{"compound": "Cr3Ga", "space_group": "No. 223", "method": "r2SCAN meta-GGA", "intraband plasma frequency [eV]": 1.99, "v_F,rms [×10⁵ m/s]": 2.29, "product of resistivity and mean free path [×10⁻¹⁶ Ω m²]": 30.2}
{"compound": "CaAu2Ga", "space_group": "R-3m", "method": "r2SCAN meta-GGA", "intraband plasma frequency [eV]": 6.83, "v_F,rms [×10⁵ m/s]": 10.1, "product of resistivity and mean free path [×10⁻¹⁶ Ω m²]": 11.1, "minimum unscreened plasma frequency [eV]": 4.51, "maximum plasma frequency [eV]": 7.73, "ρ × λ (best axis) [×10⁻¹⁶ Ω m²]": 9.08}